Tl2Mn3S6 [No. 12] by r2SCAN meta-GGA => density of states at the Fermi level 0.38 per eV per atom
ScAu3Al7 [No. 167] by r2SCAN meta-GGA => density of states at the Fermi level 0.19 per eV per atom
La2NiPd [Amm2] by r2SCAN meta-GGA => density of states at the Fermi level 0.74 per eV per atom
LaScMn2Si2C [No. 8] by r2SCAN meta-GGA => density of states at the Fermi level 0.37 per eV per atom
Pt4Cu7 [No. 2] by r2SCAN meta-GGA => density of states at the Fermi level 0.47 per eV per atom
Y5NiCu4 [No. 123] by r2SCAN meta-GGA => density of states at the Fermi level 0.63 per eV per atom
Ca2Pt [No. 189] by r2SCAN meta-GGA => density of states at the Fermi level 0.38 per eV per atom
Ca3MnN4 [Pmn21] by r2SCAN meta-GGA => density of states at the Fermi level 0.33 per eV per atom